DFT results

| crystal | space group | method | result |
|---|---|---|---|
| Ni3HfP2 | C2/m | r2SCAN | unit cell volume (Z = 6) 445.7 Å³ |
| tetragonal CuKF3 | I4/mcm | vdW-DF2 | unit cell volume (20 atoms) 289.0 Å³ |
| PbY2C | P63/mmc | MS0 | unit cell volume 182.9 Å³; number of atoms in the cell 8 |
| TiNiCsOF5 | Imma | r2SCAN+U | unit cell volume 549.4 Å³; number of formula units Z 4 |
| AlCl3 | R-3 | rVV10 | unit cell volume (hexagonal axes, Z = 6) 536.7 Å³ |
| MoLiPO | Pmma | PET-MAD-S 1.6 (machine-learned potential) | unit cell volume (8 atoms) 113.8 Å³ |
| ZrBi3Ag2NaS8 | C2/m | MACE-MPA-0 (machine-learned potential) | unit cell volume 729.0 Å³; number of atoms in the cell 30; volume per atom 24.30 Å³ |
| NbTiSrRbO6 | Cm | r2SCAN | unit cell volume (Z = 2) 258.2 Å³; volume per atom 12.91 Å³ |
| MoRe2Te6 | C2/m | rev-vdW-DF2 | unit cell volume (18 atoms) 445.7 Å³ |
| AgAu3Pd | P3m1 | PET-OMat-S (machine-learned potential) | unit cell volume 98.55 Å³; number of formula units Z 1 |
| Al3NiPtIr | P4mm | PET-OMat-S (machine-learned potential) | unit cell volume (6 atoms) 81.06 Å³; volume per atom 13.51 Å³ |
| SrCl4 | P-1 | PBEsol | unit cell volume (10 atoms) 288.0 Å³; volume per atom 28.80 Å³ |
| CuPdLaCa | F-43m | PET-OMAD-S (machine-learned potential) | unit cell volume (16 atoms) 358.4 Å³; volume per atom 22.40 Å³ |
| ZrTiMoPd | F-43m | EAM (force field) | unit cell volume (Z = 4) 288.9 Å³; volume per atom 18.06 Å³ |
| In2GaAl3Sb6 | P3m1 | PBE | unit cell volume 386.0 Å³; number of atoms in the cell 12 |
| AlMg8Sc3 | P-3m1 | r2SCAN | unit cell volume (Z = 2) 535.9 Å³; volume per atom 22.33 Å³ |